First-principles data

With LDA, we obtain for monoclinic GeTaSi₂C₃Sn in Cm, no. 8 an electronic DOS in a window of about ±0.2 eV centered on the Fermi energy of 0.363 states/eV per atom. Calculations on ScCu3 in Pm-3n with r2SCAN yield an unscreened Drude plasma energy of 2.47 eV, a lowest-energy plasmon of 12.40 eV, an interband transition threshold of 0.80 eV, an α_s (opaque sample) of 44 %, a light transmittance τ_v of a 10 nm layer of 15 % and an average interband dielectric loss factor ε″ over the 800–2500 nm band of 10. With r2SCAN, we obtain for CaCu2Zn10 in Fmmm a magnitude of the Cu quadrupole coupling constant of 10.3 MHz and a highest zero-field quadrupole resonance frequency of the Cu nuclei of 5.17 MHz. With r2SCAN, we obtain for orthorhombic BeCdSe₂ in Pmc2₁, no. 26 (at T = 600 K) a median phonon MFP for thermal transport of 55 nm, a median heat-carrier speed of 2.0 km/s and a median relaxation time of heat-carrying phonons of 25 ps. Calculations on ScTaS4 in P2/m with r²SCAN + SOC (remark: The undoped crystal's own electrons and holes change the coefficient by 10 μV/K or more up to 10¹⁸ per cm³ at 300 K, up to 10¹⁹ at 600 K and up to 10²⁰ at 900 K, and the second set's often at heavier doping and lower temperature too. Those values, of which some even have their sign reversed, hang on the gap, and on giving electrons and holes the same relaxation time. r2SCAN usually makes a gap too narrow. HSE06 gives these bands a gap of 0.70 eV) yield an undoped electrical conductivity over relaxation time at 300 K of 0.011 ×10¹⁸ per Ω m s, an undoped electrical conductivity over relaxation time at 600 K of 0.64 ×10¹⁸ per Ω m s and an undoped electrical conductivity over relaxation time at 900 K of 3.1 ×10¹⁸ per Ω m s. Calculations on orthorhombic ZrP₂Se₇ in Fddd, no. 70 with r²SCAN+rVV10 yield an avg. Bader charge (Zr) of 1.99 e, an avg. Bader charge (P) of 0.49 e and an avg. Bader charge (Se) of -0.42 e. With r2SCAN, we obtain for monoclinic Cs₄Y₂O₆ in C2/m, no. 12 a hole effective mass along a direction 5° from [101̄] of 0.84 m_0, a hole effective mass along [101] of 4.5 m_0 and an effective mass of holes in the b direction of 36 m_0. With r2SCAN, we obtain for orthorhombic NiHf₃P₂ in Pnma, no. 62 a D(E_F) with spin-orbit interaction of 0.44 per eV per atom and an atomization energy per atom with SOC of 6.03 eV atom⁻¹.